r2SCAN run on HfZrCo2Sb2 in Pm finished: C46 = 0.0 GPa
r2SCAN run on La4Pd12Au in Im-3m finished: C11 = 157 GPa, C12 = 104 GPa, C44 = 23.5 GPa
r2SCAN run on CoCrN2 in I-42d finished: C11 = 242 GPa, C12 = 159 GPa, C13 = 172 GPa, C33 = 251 GPa, C44 = 82.8 GPa, C66 = 68.1 GPa
r2SCAN run on CrIr4 in I4/m finished: C16 = -43.4 GPa
r2SCAN+U run on Sr3LaV4O12 in I4/m finished: C11 = 340 GPa, C12 = 129 GPa, C13 = 108 GPa, C33 = 317 GPa, C44 = 113 GPa, C66 = 116 GPa
r2SCAN run on Ti3Zn2O in P4132 finished: C11 = 281 GPa, C12 = 84.4 GPa, C44 = 105 GPa
r2SCAN+rVV10 run on PtTi3S8 in R-3m finished: C11 = 130 GPa, C12 = 27.3 GPa, C13 = 11.7 GPa, C33 = 38.8 GPa, C44 = 6.5 GPa, C14 = 1.1 GPa
r2SCAN+U run on CsMn4O8 in C2/m finished: C11 = 199 GPa, C12 = 44.4 GPa, C13 = 9.2 GPa, C22 = 228 GPa, C23 = 9.5 GPa, C33 = 51.8 GPa
r2SCAN run on BaAu2O4 in I41/a finished: C11 = 126 GPa, C12 = 71.6 GPa, C13 = 87.7 GPa, C33 = 240 GPa, C44 = 38.1 GPa, C66 = 32.0 GPa
r2SCAN run on PdSiF6 in R-3 finished: C15 = -20.0 GPa
r2SCAN+rVV10 run on C14H18Cl2N2O2 in P-1 finished: C24 = -18.4 GPa, C25 = 3.2 GPa, C26 = -7.8 GPa, C34 = -5.4 GPa, C35 = 3.5 GPa, C36 = -3.2 GPa
r2SCAN run on RuO(SO4) in C2/c finished: C11 = 280 GPa, C12 = 14.7 GPa, C13 = 129 GPa, C22 = 77.8 GPa, C23 = 34.3 GPa, C33 = 302 GPa
r2SCAN run on nowackiite (Cu6Zn3As4S12) finished: C15 = 7.4 GPa
r2SCAN+rVV10 run on C4H10N2O10Zn in C2/c finished: C11 = 46.3 GPa, C12 = 28.9 GPa, C13 = 22.8 GPa, C22 = 31.6 GPa, C23 = 30.8 GPa, C33 = 41.7 GPa
r2SCAN run on ordered W0.5Mo0.5Al in P4mm finished: C11 = 327 GPa, C12 = 110 GPa, C13 = 134 GPa, C33 = 294 GPa, C44 = 147 GPa, C66 = 135 GPa
r2SCAN+rVV10 run on AgGaTe2 in R3m finished: C11 = 60.5 GPa, C12 = 44.6 GPa, C13 = 33.3 GPa, C33 = 73.4 GPa, C44 = 12.7 GPa, C14 = -4.0 GPa
r2SCAN run on CuZnW2O8 in P1 finished: C11 = 211 GPa, C12 = 119 GPa, C13 = 95.5 GPa, C22 = 293 GPa, C23 = 117 GPa, C33 = 183 GPa
r2SCAN+rVV10 run on Nd4S3Br6 in C2/c finished: C11 = 72.8 GPa, C12 = 36.1 GPa, C13 = 33.8 GPa, C22 = 70.7 GPa, C23 = 48.1 GPa, C33 = 93.3 GPa
r2SCAN run on Sc2Pt2Zn3 in C2/m finished: C44 = 67.1 GPa, C55 = 50.9 GPa, C66 = 31.4 GPa, C15 = -4.0 GPa, C25 = 4.5 GPa, C35 = 17.3 GPa
r2SCAN+U run on NiAs2O4 in P42/mbc finished: C11 = 89.7 GPa, C12 = 74.5 GPa, C13 = 41.4 GPa, C33 = 160 GPa, C44 = 38.8 GPa, C66 = 55.0 GPa
r2SCAN run on YCoAl2 in Cmcm finished: C44 = 59.2 GPa, C55 = 97.1 GPa, C66 = 37.8 GPa
r2SCAN run on tetragonal YNbO4 in I41/a (remark: elastically unstable) finished: C11 = 262 GPa, C12 = 129 GPa, C13 = 71.3 GPa, C33 = 219 GPa, C44 = 38.4 GPa, C66 = 6.1 GPa
r2SCAN run on Sr3IrAu in C2/m finished: C44 = 14.4 GPa, C55 = 11.0 GPa, C66 = 1.4 GPa, C15 = -5.9 GPa, C25 = -2.1 GPa, C35 = -4.8 GPa
r2SCAN+rVV10 run on BiAsO3 in P21/m finished: C44 = 14.5 GPa, C55 = 15.8 GPa, C66 = 24.1 GPa, C15 = -2.9 GPa, C25 = -0.2 GPa, C35 = -7.3 GPa